{"formula": "tetragonal Cu4MnS5", "sg": "No. 82", "xc": "DFT-r2SCAN", "convex hull distance ΔE_hull [meV atom⁻¹]": 21, "atomization energy per atom [eV atom⁻¹]": 3.80, "density of states at the Fermi level [per eV per atom]": 0.66, "band-structure Sommerfeld coefficient γ_band [mJ/(mol K²)]": 15.6, "density [g cm⁻³]": 4.40}
{"formula": "LaScPd2Ga2", "case": "(10-10)-oriented film, ~12 Å thick, outermost Ga replaced by In", "xc": "PBEsol+DMFT", "electronic specific heat coefficient [mJ/(mol K²)]": 11.766}
{"formula": "rhombohedral LaSc2MgAu4", "sg": "No. 166", "xc": "DFT-r2SCAN", "convex hull distance ΔE_hull [meV atom⁻¹]": 39, "atomization energy per atom [eV atom⁻¹]": 4.22, "density of states at the Fermi level [per eV per atom]": 0.53, "band-structure Sommerfeld coefficient γ_band [mJ/(mol K²)]": 10.08, "density [g cm⁻³]": 10.1, "DFT+SOC formation energy [eV atom⁻¹]": -0.822}
{"formula": "zinc-blende ZnO", "xc": "PET-OMAD-S (machine-learned potential)", "linear CTE α_avg (300 K) [ppm/°C]": 3.366, "Grüneisen γ(300 K)": 0.509, "Cp(300 K) [J/(mol K)]": 40.44, "S_298.15 [J/(mol K)]": 45.76, "experiment": "ZnO (P63mc): linear thermal expansion coefficient = 4 10⁻⁶/K (average coefficient), Grüneisen parameter = 0.81, standard entropy = 43.64 J/(mol K) (single crystal, 298.15 K, calorimetry); ZnO (zincite, P63mc): heat capacity = 40 J/(mol K)"}
{"formula": "hexagonal InMo3Se3", "sg": "No. 176", "xc": "DFT-r2SCAN", "vibrational entropy at 50 K [J/(mol K)]": 45.5, "vibrational entropy at 100 K [J/(mol K)]": 104.3, "vibrational entropy at 200 K [J/(mol K)]": 198.1, "vibrational entropy at 298 K [J/(mol K)]": 261.8, "vibrational entropy at 600 K [J/(mol K)]": 380.1, "vibrational entropy at 1000 K [J/(mol K)]": 468.3}
{"formula": "trigonal CdAm6Si2S14", "sg": "No. 143", "xc": "DFT-r2SCAN", "convex hull distance ΔE_hull [meV atom⁻¹]": 10, "atomization energy per atom [eV atom⁻¹]": 4.42, "density of states at the Fermi level [per eV per atom]": 0.46, "band-structure Sommerfeld coefficient γ_band [mJ/(mol K²)]": 24.8, "density [g cm⁻³]": 6.80, "DFT+SOC formation energy [eV atom⁻¹]": -1.602}
{"formula": "Mg2Pd3Zn2", "sg": "Cmmm", "xc": "DFT-r2SCAN", "convex hull distance ΔE_hull [meV atom⁻¹]": 82, "atomization energy per atom [eV atom⁻¹]": 3.20, "density of states at the Fermi level [per eV per atom]": 0.28, "band-structure Sommerfeld coefficient γ_band [mJ/(mol K²)]": 4.69, "density [g cm⁻³]": 7.63}
{"formula": "hexagonal TaAl", "sg": "No. 187", "xc": "DFT-r2SCAN", "S_298.15 [J/(mol K)]": 59.66}
{"formula": "amorphous Hf0.67Al0.33O1.83", "xc": "r²SCAN+rVV10", "remark": "a learned potential made the glass", "S_vib at T = 300 K [k_B per atom]": 2.19, "ZPVE [meV atom⁻¹]": 74.5}
{"formula": "tetragonal Sr2AuGa3Ge4", "sg": "No. 115", "xc": "DFT-r2SCAN", "convex hull distance ΔE_hull [meV atom⁻¹]": 87, "atomization energy per atom [eV atom⁻¹]": 3.50, "density of states at the Fermi level [per eV per atom]": 0.24, "band-structure Sommerfeld coefficient γ_band [mJ/(mol K²)]": 5.7, "density [g cm⁻³]": 6.70, "DFT+SOC formation energy [eV atom⁻¹]": -0.397}
{"formula": "L21 HfCo2Sn", "xc": "PBEsol+DMFT", "electronic specific heat coefficient [mJ/(mol K²)]": 24.668}
{"formula": "orthorhombic NbMo", "sg": "No. 65", "xc": "DFT-PBEsol", "lowest optical-branch frequency at the BZ center (negative for an imaginary mode) [cm^-1]": 195.9, "linear CTE α_avg (300 K) [ppm/°C]": 5.635, "Grüneisen γ(300 K)": 1.634, "Cp(300 K) [J/(mol K)]": 47.68, "S_298.15 [J/(mol K)]": 58.46}